Simulation summary

O3SiV (R-3, No. 148) (temperature: 300) was studied in Boltzmann equation in r2SCAN+U, where its average phonon linewidth-to-frequency ratio at room temperature from the Boltzmann transport equation with r2SCAN+U equals 0.74 % and its relative contribution of phonon coherences to the lattice thermal conductivity at room temperature (BTE, r2SCAN+U) equals 1.10 %.